DFT results

When Nb_{Mo} in Sr3MoO6 in P2_1/c is calculated with r²SCAN with HSE06 band edges, the classical electron capture barrier for charge state 0 is 0.21 eV and the PL band maximum ħω_max for radiative capture of a CBM electron in charge state 0 is 0.91 eV.